Calculations on CuFeCr₄Se₈ (F4̄3m) with DFT-HSE06 yield a computed Eg of 0.59 eV.